r2SCAN+rVV10 run on Zr2Cu (I4/mmm) finished: total magnetic moment per formula unit = 0.00 μB
r2SCAN run on Sc3Pd5 (Cmcm) finished: total magnetic moment per formula unit = 0.00 μB